When the Zn-Li compound ZnLi (Pm-3m, #221) is calculated with PET-OMat-S (machine-learned potential), the conventional cell volume is 29.39 Å³ and the number of atoms in the cell is 2.
When the Y-Ir-Ni compound Y4IrNi3 (I4/mmm, #139) is calculated with SevenNet-l3i5 (machine-learned potential), the volume of the unit cell is 634.0 Å³ and the number of formula units Z is 4.
When GaBSb2 (P-4m2, #115) is calculated with DFT (PBE), the unit cell volume (4 atoms) is 95.06 Å³.
When AgCuSiS3 (Cc, #9) is calculated with hybrid DFT (HSE06), the unit cell volume is 468.5 Å³ and the number of formula units Z is 4.
When SiAsH (Pna2_1, #33) is calculated with DFT (r2SCAN), the unit cell volume (Z = 4) is 195.8 Å³.
We ran PET-OMat-S (machine-learned potential) on VO3 (vanadium oxide) (R-3m, #166) and found that its unit-cell volume (hexagonal axes) is 156.2 Å³ and its number of atoms in the cell is 12.
When In2AlSb2As (P3m1) is calculated with DFT-LDA, the volume of the unit cell (Z = 2) is 355.9 Å³ and the volume per atom is 29.66 Å³.
We ran hybrid DFT (HSE06) on the Ta-Ir-Cu compound Ta3Ir4Cu (Pmmm, #47) and found that its unit cell volume is 120.8 Å³ and its number of formula units Z is 1.
When the Pd-Zn compound Pd3Zn (Pm-3m, #221) is calculated with r2SCAN-L, the cell volume (4 atoms) is 59.53 Å³.
When Cs2CoTiS4 (cesium cobalt titanium sulfide) (Fddd, #70) is calculated with r2SCAN+rVV10, the volume of the unit cell is 1912 Å³, the number of atoms in the cell is 64 and the volume per atom is 29.88 Å³.
When Ca3FeScSi3O12 (Ia-3, #206) is calculated with r2SCAN+U, the unit cell volume (160 atoms) is 1797 Å³ and the volume per atom is 11.23 Å³.
We ran r2SCAN+rVV10 on K4PoSe (P4/mmm, #123) and found that its cell volume is 252.1 Å³, its number of atoms in the cell is 6 and its volume per atom is 42.02 Å³.
We ran DFT (r2SCAN) on RhIr2InB (P4/mmm) and found that its cell volume V is 70.40 Å³ and its number of formula units Z is 1.
We ran r2SCAN+rVV10 on Cs2Sr2Ta3O10 (I4/mmm) and found that its unit cell volume (Z = 2) is 511.4 Å³.
We ran DFT (r2SCAN) on Heusler Pd2TiSn and found that its unit cell volume is 264.3 Å³ and its number of atoms in the cell is 16.
We ran DFT (r2SCAN) on YZr2Zn (Immm) and found that its cell volume V (8 atoms) is 184.2 Å³.
When the Mg-Ta-Ag compound Mg4TaAg5 (P4/mmm, #123) is calculated with DFT-LDA, the unit cell volume is 167.4 Å³ and the number of formula units Z is 1.
When Co4Al3 (I4/mmm) is calculated with DFT (PBEsol), the volume of the unit cell is 164.8 Å³ and the number of atoms in the cell is 14.
When HgMgS2 (mercury magnesium sulfide) (P3m1, #156) is calculated with MACE-MPA-0 (machine-learned potential), the unit cell volume is 100.6 Å³ and the number of formula units Z is 1.
We ran DFT-LDA on La2AsTe (P4/mmm, #123) and found that its volume of the unit cell (4 atoms) is 120.7 Å³.
When PtAu7 (Fm-3m) is calculated with DFT (r2SCAN), the volume of the conventional unit cell is 550.4 Å³, the number of formula units Z is 4 and the volume per atom is 17.20 Å³.
When the La-Mg-Pd-Sn compound LaMg2Pd2Sn2 (R-3m, #166) is calculated with DFT (r2SCAN), the volume of the unit cell (hexagonal axes) is 462.4 Å³ and the number of formula units Z is 3.
When Sb9Te4 (R-3m) is calculated with r2SCAN+D4, the unit cell volume (hexagonal axes, Z = 3) is 1225 Å³ and the volume per atom is 31.40 Å³.
We ran DFT (r2SCAN) on the Sr-Ni-Rh compound SrNiRh (Imma, #74) and found that its unit cell volume is 213.5 Å³ and its number of atoms in the cell is 12.
When TiCoCu2 (P4mm) is calculated with DFT (PBEsol), the unit cell volume is 48.43 Å³ and the number of atoms in the cell is 4.
When the Ta-V-W-Ru compound TaVWRu (P4mm, #99) is calculated with DFT (r2SCAN), the unit cell volume (4 atoms) is 60.54 Å³.
We ran SevenNet-0 (machine-learned potential) on GaAlNSb (P-6m2, #187) and found that its volume of the conventional unit cell is 88.11 Å³ and its number of atoms in the cell is 4.
We ran SCAN on the Ti-Au compound TiAu (P4/mmm, #123) (remark: doubtful: it relaxed to a cell whose proportions differ from the given one's by over 8%) and found that its unit-cell volume (Z = 1) is 32.72 Å³.
We ran DFT (r2SCAN) on the Sc-Zr compound Sc4Zr5 (P-6m2, #187) and found that its volume of the unit cell is 209.7 Å³ and its number of formula units Z is 1.
We ran DFT-LDA on GeSb2Se2Te2 (R-3m, #166) and found that its unit cell volume (hexagonal axes) is 551.7 Å³ and its number of formula units Z is 3.
When the Sc-Au-Ga compound Sc6Au5Ga (Cmmm, #65) is calculated with MACE-MPA-0 (machine-learned potential), the conventional cell volume (24 atoms) is 473.2 Å³.
We ran PET-OMat-S (machine-learned potential) on the Sc-Au compound ScAu3 (P6_3/mmc, #194) and found that its cell volume V (8 atoms) is 148.4 Å³.